trigonal CrTaC [P3m1] by AM05 -> volume 12 Å³/atom